Computed values

Al2IrNb3(30-31) surface (P6/mmm, #191); r²SCAN; surface energy per unit area: 2.36 J m⁻²
Ga4BAs4Sb (R3m), (11-20) surface, 7.9 Å film; r²SCAN+SOC (remark: doubtful: it includes the strain energy of another functional's geometry); surface energy per unit area: 0.46 J m⁻²
monoclinic Al13Co4(11-1) surface (C2/m, #12), spin polarisation off; r²SCAN; surface energy per unit area: 1.43 J m⁻²
Al2MgO4(11-20) surface (P3m1, #156), outermost layer half a layer of AlO2, subsurface MgAlO2; r²SCAN; surface energy per unit area: 2.21 J m⁻² [measured: Al2MgO4 (spinel, Fd-3m): mean surface energy = 1.8 J/m² (surface enthalpy, average over faces, derived indirectly, oxide melt solution calorimetry)]
YSrSe2F(101) surface (P4/nmm, #129), 7.8 Å thick layer; HSE; surface energy per unit area: 0.55 J m⁻²
Sn2SrAs2(0001) surface (R-3m, #166), outermost layer Sn, subsurface As; r²SCAN+rVV10; surface energy per unit area: 0.35 J m⁻²
orthorhombic InGdO3(121) surface; r²SCAN; surface energy per unit area: 1.26 J m⁻²
Hg3SnS4(100) surface (I-42m, #121), 12.0 Å thick layer; r²SCAN; surface energy per unit area: 0.16 J m⁻²